double perovskite Ba₂FeMoO₆ was studied in MACE-MPA-0 (machine-learned potential), where its unit-cell volume (40 atoms) equals 552.9 Å³.
Ti$_{8}$Si (R32, no. 155) was studied in r2SCAN, where its unit cell volume (hexagonal axes, 27 atoms) equals 450.6 Å³ and its volume per atom equals 16.69 Å³.
K$_{3}$PS$_{4}$ (Pnma, no. 62) was studied in r2SCAN+rVV10, where its volume of the unit cell equals 842.6 Å³, its number of formula units Z equals 4 and its volume per atom equals 26.33 Å³.
Within r2SCAN+SOC, ScPb (Pnma, no. 62) is found to have a unit cell volume (8 atoms) of 201.0 Å³ and a volume per atom of 25.12 Å³.
MgSiF$_{6}$ (Fm-3m, no. 225) was studied in r2SCAN, where its volume of the conventional unit cell equals 391.4 Å³ and its number of formula units Z equals 4.
Within PBEsol, ZrTiMoN$_{3}$ (I4mm, no. 107) is found to have a volume of the conventional unit cell (12 atoms) of 124.9 Å³.
NbAgRu (P6$_{3}$/mmc, no. 194) was studied in MACE-MPA-0 (machine-learned potential), where its cell volume V (6 atoms) equals 98.06 Å³.
Mg$_{2}$CaI$_{6}$ (C2/m, no. 12) was studied in LDA, where its cell volume V (Z = 2) equals 613.9 Å³.